compound; space group; system; theory; remark; result
CaTm₂Te₄; P2/m, no. 10; -; HSE; 4f levels left out; computed band gap 1.3 eV
Ca₂Rh₅GaGe₂; P4/mbm, no. 127; -; r²SCAN; -; volume 16 Å³/atom
LaB₆/6H-SiC(0001̄) interface; -; -; r²SCAN; -; interface energy 2.70 J/m²
Y₄Ir₃Ge; Pmm2, no. 25; -; r²SCAN; -; "unscreened plasma energy of free electrons 2.55 eV; least unscreened plasma energy over polarisations 1.50 eV; lowest plasmon 13.91 eV; plasmonic quality −ε1/ε2 at 633 nm 0.08; sunlight absorbed by an opaque piece 41 %; daylight through a 10 nm film 21 %"
BaNiIrP₂; I4̄m2, no. 119; -; r²SCAN; -; "absorption of a small sphere in water (400 to 700 nm) 21 μm²/μm³; absorption of a small sphere in water (700 to 1350 nm) 11 μm²/μm³"
MgVP₂O₇; P1̄, no. 2; -; r2SCAN+U; -; "Curie temperature 3.5 K; mean field temperature 6.2 K; Curie Weiss temperature 6.2 K; magnon bandwidth 1.9 meV; spin wave stiffness 3.1 meV Å²; exchange stiffness 0.03 pJ/m"
HgCd₃SeTe₃; P3m1, no. 156; -; r²SCAN; -; "lowest optical phonon at the zone centre (negative if imaginary) 19.38 cm⁻¹; mean lattice thermal conductivity at 300 K 1.628 W/(m K); lattice thermal conductivity across the c axis at 300 K 1.719 W/(m K); lattice thermal conductivity along the c axis at 300 K 1.448 W/(m K); mean lattice thermal conductivity at 300 K with a single isotope of each element 1.639 W/(m K)"
Rb₂PbCeSe₄; P2/m, no. 10; -; r2SCAN+rVV10; -; "computed least direct gap 0.60 eV; computed band gap with spin-orbit coupling 0.41 eV"
AlO₀.₆N₀.₆ on top of ML MoS₂; -; -; r2SCAN with hybrid band edges; "a learned potential made the glass; this method failed its lab check"; "electron barrier 1.846 eV; hole barrier 0.762 eV"
NbNi₂Cu; Pmmn, no. 59; -; GGA-PBEsol; -; density of states within about 0.4 eV of the Fermi level 0.638 states/eV per atom
Ti₆IrAs₂; P6̄2m, no. 189; 193Ir Mössbauer spectrum; r²SCAN; -; isomer shift against Ir metal (Ir) 3.04 mm/s
Sc4Ti3O12; P-1; -; r²SCAN; -; formation energy -3.6 eV/atom